rubidium lanthanum bromide RbLa2Br7 in No. 65
functional: r²SCAN+rVV10
hole effective mass along the a axis: 0.39 m_e
hole effective mass along [010]: 2.4 m_e

CuLi6B4O10 in No. 1
functional: DFT (r2SCAN)
hole effective mass mh* at 24° to the [1−10] axis: 4.6 m_e
effective hole mass along a direction tilted 13° from the normal to the a–b plane: 39 m_e

cadmium zinc oxide CdZnO2 in No. 156
functional: DFT (r2SCAN)
hole effective mass in the ab plane: 2.0 m_e
hole effective mass along the c axis: 2.6 m_e

manganese indium bromide MnIn2Br4 in No. 70
functional: r²SCAN+U+rVV10
hole effective mass along the c axis: 2.5 m_e
hole effective mass along [010]: 3.4 m_e
hole effective mass along the a axis: 4.9 m_e